DFT results

| crystal | symmetry | method | remark | magnetic moment per formula unit [μB] |
|---|---|---|---|---|
| antiperovskite Mn$_{3}$GaC | - | optB86b-vdW | the magnetic order is undecided | 4.02 |
| Mo$_{4}$CoGaSe$_{8}$ | F$\bar{4}$3m | DFT-PBEsol | another spin order may be lower | 1.97 |
| Fe$_{6}$PbSi | R$\bar{3}$m | DFT-PBEsol | another spin order may be lower | 11.01 |
| MgSi$_{16}$O$_{32}$ | P2/m | DFT-r2SCAN | - | 0.00 |
| Mn$_{2}$Pd$_{3}$Cu | P4/mmm | DFT-r2SCAN | doubtful: it relaxed to a cell whose proportions differ from the given one's by over 8% | 0.00 |
| HfGeO$_{4}$ | I4$_{1}$/amd | DFT-HSE06 | - | 0.00 |
| SrLaMnSbO$_{6}$ | Pc | r2SCAN+U | - | 0.00 |
| HfTi$_{5}$N$_{5}$ | Cm | DFT-r2SCAN | - | 0.00 |